KNaPdC2 (P3m1)
functional: r²SCAN
shear modulus: 16 GPa
Young's modulus: 42 GPa

BaIr2P2 (P4/nmm)
functional: r²SCAN
net magnetic moment: 0.00 μB per atom